InSb (space group No. 63) was studied in r2SCAN, where its conventional cell volume (Z = 12) equals 690.3 Å³ and its volume per atom equals 28.76 Å³.
HfZr₂Pd (space group No. 123) was studied in HISS, where its conventional cell volume (4 atoms) equals 82.71 Å³.